Computed values

When ZrSi2-type LuGe$_2$ is calculated with DFT (r2SCAN), the volume of the conventional unit cell (Z = 4) is 239.5 Å³ and the volume per atom is 19.96 Å³.
We ran DFT (r2SCAN) on LaSc$_4$AlN$_6$ (C2/m, #12) and found that its unit cell volume is 293.7 Å³ and its number of atoms in the cell is 24.
When Li$_5$PS (P4/mmm, #123) is calculated with MACE-MPA-0 (machine-learned potential), the cell volume V is 100.5 Å³ and the number of atoms in the cell is 7.
We ran r2SCAN+U on NiGaVO$_5$ (C2/c, #15) and found that its cell volume V (32 atoms) is 373.8 Å³.
When TiZrS$_4$ (P$\bar{3}$m1, #164) is calculated with r2SCAN+D3(BJ), the volume of the unit cell is 250.6 Å³ and the number of atoms in the cell is 12.
We ran DFT (r2SCAN) on A15 V$_3$Pd (remark: doubtful: the cells may be in different spin or electronic states, so their differences needn't come from the stated change) and found that its cell volume V is 109.3 Å³ and its number of atoms in the cell is 8.
When alpha-PbO2-type tin(IV) oxide (Pbcn, #60) is calculated with DFT (r2SCAN), the unit-cell volume is 142.3 Å³ and the number of formula units Z is 4.
We ran r2SCAN+rVV10 on ScInSb2 (P63/mmc) and found that its unit cell volume (Z = 2) is 217.2 Å³ and its volume per atom is 27.15 Å³.